Simulation summary

Li2Cu2In8As3PS8 [#6] | HSE06 (remark: doubtful: it includes the strain energy of another functional's geometry) | energy of mixing ΔE_mix (reference states: LiCuIn4As2S4 and LiCuIn4P2S4, both in space group Pmn21) -0.448 meV/atom